DFT results

Q: What does r2SCAN give for LiLuMo$_{3}$O$_{8}$ (space group No. 186)?
A: The cell volume (26 atoms) is 300.8 Å³.

Q: What does r2SCAN give for LaRu2RhB2 (space group Pmma)?
A: The volume of the unit cell (Z = 2) is 162.6 Å³ and the volume per atom is 13.55 Å³.